DFT results

Calculations on Heusler FeCo₂Si with MACE-MPA-0 (machine-learned potential) yield a unit cell volume (16 atoms) of 177.0 Å³ and a volume per atom of 11.07 Å³.
With LDA, we obtain for Ca4Pd (Pm-3m) a unit cell volume of 168.4 Å³ and a number of atoms in the cell of 5.
Calculations on Pb₃SSe₂ (I4/mmm) with optB88-vdW yield a cell volume of 352.0 Å³, a number of atoms in the cell of 12 and a volume per atom of 29.34 Å³.
Calculations on Zr₃WIn₂C₂ (P3m1) with PBEsol yield a volume of the conventional unit cell (Z = 1) of 134.5 Å³.
Calculations on Hf₂PdN (Cmcm) with MACE-MPA-0 (machine-learned potential) yield a cell volume (Z = 4) of 238.3 Å³.
With r²SCAN+D3(BJ), we obtain for 4H-SnS₂ a volume of the conventional unit cell of 138.0 Å³ and a number of formula units Z of 2.
With PBEsol, we obtain for Ba₂TlNbO₆ (I4/m) a volume of the conventional unit cell (Z = 2) of 294.2 Å³.
Calculations on BaHfMoO₆ (F-43m) with PET-MAD-S 1.6 (machine-learned potential) yield a unit-cell volume (Z = 4) of 514.8 Å³ and a volume per atom of 14.30 Å³.